DFT results

| crystal | symmetry | system | theory | net moment [μB per atom] |
|---|---|---|---|---|
| BaCrF₆ | R3̄m, rhombohedral | magnetic moments reversed on every other (0001) plane | DFT (r2SCAN) | 0.00 |
| TlPuBr₄ | C2/m, monoclinic | - | r2SCAN+rVV10 | 0.83 |
| BaPd₃F₉ | C222₁, orthorhombic | - | DFT (r2SCAN) | 0.00 |
| KMnTc₂O₈ | P3̄m1, trigonal | - | DFT (r2SCAN) | 0.33 |